{"compound": "NbRu(110) [P4/mmm] grown on IrSi(101) [Pnma]", "method": "r2SCAN+rVV10", "work of separation W_sep [J m⁻²]": 4.75, "shortest distance across the interface [angstrom]": 2.42, "interfacial contact potential [eV]": -1.02}
{"compound": "CuZn(110) on TiSi2(111) (C49 structure)", "method": "r2SCAN+rVV10", "work of separation W_sep [J m⁻²]": 2.17, "min(W_sep, 2γ_metal) [J m⁻²]": 2.17, "Young's contact angle [degrees]": 70, "interfacial distance [angstrom]": 1.83}
{"compound": "W(100) [Pm-3n] grown on ScS(100) [Fm-3m]", "method": "r2SCAN+rVV10", "work of separation W_sep [J m⁻²]": 3.31, "shortest distance across the interface [angstrom]": 2.45, "interfacial contact potential [eV]": 2.13}
{"compound": "WN(0001) [P-6m2] grown on BaI2(001) [Pnma]", "method": "r2SCAN+rVV10", "remark": "this method failed a lab check: work of separation", "work of separation W_sep [J m⁻²]": 0.89}
{"compound": "R-3m RbNdS2(10-14) on Pnma MgB4(101)", "method": "r2SCAN+rVV10", "work of separation W_sep [J m⁻²]": 1.33, "shortest distance across the interface [angstrom]": 2.42}
{"compound": "Bi2OS2(001) [P4/nmm] grown on InGaAs2(100) [P-4m2] [zincblende (110)]", "method": "r2SCAN+rVV10", "work of separation W_sep [J m⁻²]": 0.50, "shortest distance across the interface [angstrom]": 2.74}
{"compound": "bilayer of MgPSe3", "method": "r2SCAN+rVV10", "remark": "this method failed a lab check: work of separation", "ideal work of separation [J m⁻²]": 0.235}
{"compound": "Ti3B4(001) [Immm] grown on TaN(100) [Fm-3m]", "method": "r2SCAN+rVV10", "work of separation W_sep [J m⁻²]": 5.13, "shortest distance across the interface [angstrom]": 1.98, "interfacial contact potential [eV]": 0.917}
{"compound": "Ag(100) [Fm-3m] grown on GeS(100) [Pnma], coincidence cell 2", "method": "r2SCAN+rVV10", "remark": "this method failed a lab check: work of separation", "work of separation W_sep [J m⁻²]": 0.927}
{"compound": "ZnSe(110) [F-43m] grown on VFeSb(110) [F-43m]", "method": "r2SCAN+rVV10", "work of separation W_sep [J m⁻²]": 1.87, "shortest distance across the interface [angstrom]": 2.38, "interface dipole Δ [eV]": -0.155}
{"compound": "BaF2(110) [Fm-3m] grown on ZnFe2O4(110) [Fd-3m]", "method": "r2SCAN+rVV10", "work of separation W_sep [J m⁻²]": 0.89, "shortest distance across the interface [angstrom]": 2.01, "interface dipole Δ [eV]": -1.56}
{"compound": "MgAl2O4(110) [Fd-3m] grown on ZnSe(110) [F-43m]", "method": "r2SCAN+rVV10", "work of separation W_sep [J m⁻²]": 0.99, "shortest distance across the interface [angstrom]": 1.97, "interface dipole Δ [eV]": -0.96}